Simulation summary

| Formula | Symmetry | Method | Result |
|---|---|---|---|
| hexagonal hafnium manganese boride (HfMn3B2) | P6/mmm, no. 191 | DFT (r2SCAN) | Hf-projected spin moment magnitude from a calculation with spin-orbit coupling 0.30 Bohr magnetons; Mn-projected spin moment magnitude from a calculation with spin-orbit coupling 2.01 Bohr magnetons; B-projected spin moment magnitude from a calculation with spin-orbit coupling 0.16 Bohr magnetons; net μ_spin (SOC) 5.63 μB per formula unit |
| rhombohedral cesium sodium bismuth bromide (CsNa2BiBr6) | R3, no. 146 | r²SCAN+rVV10 | electron DOS mass mde 3.5 m0; NC (300 K) 1.7e+20 cm⁻³; energy difference between the first and second conduction bands 0.11 eV; hole effective mass 5.0 m0; DOS effective mass m*_DOS (holes) 9.2 m0; valence band effective density of states Nv at 300 K 7e+20 cm⁻³ |
| rhombohedral gold aluminum sulfide (AuAlS2) | R-3m, no. 166 | DFT (r2SCAN) | effective mass of electrons 0.33 m0 |
| rhombohedral RbBiSTe | R3m, no. 160 | hybrid DFT (HSE06) | volume 33.5 Å^3/atom |